First-principles data

BeIn2I4 (P21); r²SCAN+rVV10; conventional cell volume (Z = 2): 505.7 Å³